Computed values

IrNiCu2 (space group P4mm); HSE06; cell volume: 48.77 Å³; number of formula units Z: 1; volume per atom: 12.19 Å³
SnC7 (space group P-43m); LDA; cell volume: 62.16 Å³; number of atoms in the cell: 8; volume per atom: 7.770 Å³